Calculated properties

CoNiPt(10-11) surface (space group No. 151) was studied in r2SCAN, where its E_surf equals 2.2 J m-2.
When AlAs (F-43m) is measured, the formation enthalpy is -27.8 kcal/mol (298 K). Within r2SCAN, aluminum arsenide (AlAs) (space group No. 136) is found to have a ΔEf of -0.6 eV per atom.
Within HSEsol, K4IClBr2 (space group No. 82) is found to have a calculated E_gap of 5.0 eV.
Sc2Br2Cl (space group No. 12) was studied in HSE06, where its calculated minimum direct energy gap equals 1.27 eV and its calculated SOC-corrected band gap equals 1.21 eV.
Conduction-band electrons in C3H8CaNO7P (space group No. 4) was studied in HSE06 + SOC, where its maximum power factor per unit relaxation time (PF/τ) at 300 K equals 5.0 ×10¹⁰ W/(m K² s), its maximum power factor per unit relaxation time (PF/τ) at 600 K equals 6.2 ×10¹⁰ W/(m K² s) and its maximum power factor per unit relaxation time (PF/τ) at 900 K equals 5.3 ×10¹⁰ W/(m K² s).
R-3m RbLaSe2(0001) on R-3m Sb2Te3(0001) was studied in r2SCAN+rVV10, where its ideal work of separation equals 0.26 J m-2, its d_min (film–substrate) equals 3.83 Å and its interface dipole Δ equals -2.17 eV.
Within r2SCAN, LaYSn6 (space group Fm-3m) is found to have a net magnetic moment μ of 0.0 Bohr magnetons per atom.
Within PBEsol, B2CS (space group I-42d) is found to have a c13 of 108.0 GPa, a c33 of 478.2 GPa, a c44 of 249.4 GPa, a ν_VRH of 0.130, a longitudinal acoustic velocity (polycrystalline average) of 12.79 km/s and a polycrystalline transverse sound velocity of 8.341 km/s.
MgFeGaO4 (space group No. 74) (start: r²SCAN) was studied in G0W0@r2SCAN, where its G₀W₀(r²SCAN) bandgap equals 3.34 eV, its G0W0/r2SCAN lowest spin-allowed direct bandgap equals 3.34 eV, its CBM spin splitting (G0W0, r²SCAN starting point) equals 0.00 eV and its energy separation between the spin-up and spin-down valence band maxima in single-shot GW starting from r2SCAN equals 0.00 eV.
La2Ni4RhGe3 (space group No. 115) was studied in r2SCAN, where its unscreened intraband plasma energy equals 3.74 eV, its lowest principal unscreened plasma frequency equals 2.15 eV, its lowest plasmon energy equals 14.49 eV, its −ε1/ε2 at 633 nm equals 0.30, its solar absorptance αs (opaque) equals 42 % and its T_vis of a 10 nm film equals 33 %.
Sr2Ru2O7 (space group Ima2) was studied in r2SCAN, where its shear modulus equals 81 GPa and its Young's modulus (Y) equals 207 GPa.
La on Sr's site in Sr2ZnP2 (space group Cmc21) (site 4a at 0 0.03 0) was studied in r2SCAN+rVV10 with HSE06 band edges, where its (0/+) CTL above the VBM equals 1.52 eV and its (0/+) CTL below the CBM equals 0.02 eV.
MgZr (space group P4/nmm) was studied in PBEsol, where its DOS near EF (about ±0.2 eV) equals 0.696 states/eV per atom and its average electron speed at the Fermi level equals 3.593 10⁵ m/s.
BaP2TeO8 (space group No. 155) was studied in r2SCAN, where its in-plane (ab) electron effective mass equals 4.4 m0 and its electron mass parallel to the c-axis equals 3.1 m0.
Within r2SCAN+rVV10, the Mössbauer signal from 121Sb nuclei in IrSb3S6 (space group No. 11) is found to have a ⟨δ⟩ relative to InSb of -5.73 mm/s.
Within r2SCAN, Cu6Se2S (space group No. 12) is found to have a calculated E_gap of 0.0 eV.
Within r2SCAN + SOC, conduction-band electrons in Cd3Te2Se (space group No. 9) is found to have a S at carrier concentration 1e+18 cm⁻³ and T = 900 K of -341 μV/K and a S at carrier concentration 1e+19 cm⁻³ and T = 900 K of -165 μV/K.
Within r2SCAN + SOC, conduction-band electrons in Na2CdSn (space group No. 194) (remark: The undoped crystal's own electrons and holes change the coefficient by 10 μV/K or more up to 10²⁰ per cm³ at 300 K, up to 10²⁰ at 600 K and up to 10²⁰ at 900 K, and the second set's often at heavier doping and lower temperature too. Those values, of which some even have their sign reversed, hang on the overlap, and on giving electrons and holes the same relaxation time. r2SCAN can close a real gap) is found to have a S at carrier concentration 1e+18 cm⁻³ and T = 900 K of 4 μV/K, a S at carrier concentration 1e+19 cm⁻³ and T = 900 K of 1 μV/K, a S at carrier concentration 1e+20 cm⁻³ and T = 900 K of -23 μV/K and a S at carrier concentration 1e+21 cm⁻³ and T = 900 K of -84 μV/K.
Within r2SCAN, TiCu6Al6 (space group Immm) is found to have a smallest copper–copper separation d_min of 2.45 Å, a Cu–Al nearest-neighbor distance of 2.50 Å and a Ti–Al nearest-neighbor distance of 2.85 Å.
Al2Se3 (space group Cc) (-1% biaxial strain in the (001) plane) was studied in HLE16, where its average electronic part of the relative permittivity equals 4.793 and its n∞ (orientational average) equals 2.189.
Within PET-MAD, on structures that it relaxed and DFT didn't, Y2Ni2Bi(010) surface (space group No. 65) (remark: on (010), O next to Y, H to Ni) is found to have an activation energy for H2O* dissociation (ML potential energies and geometries) of 0.32 eV and an ETS for H2O dissociation (relaxed and evaluated with an ML potential) of -0.47 eV.
A defect pair of a Sc-on-Al substitution and a Sc-on-Al substitution (Sc(Al)–Sc(Al)) in wurtzite aluminum nitride was studied in r2SCAN, where its (−/0) CTL above the VBM equals 4.63 eV.
Within r2SCAN+rVV10, C2H5Li2NO6S (space group Pna21) is found to have a ΔEf of -1.2 eV per atom.
scheelite-type sodium gadolinium tungstate (space group No. 82) was studied in r2SCAN, where its Bader volume averaged over Na sites equals 8.1 Å^3, its Bader volume averaged over Gd sites equals 14.1 Å^3, its Bader volume averaged over W sites equals 10.0 Å^3 and its Bader volume averaged over O sites equals 14.1 Å^3.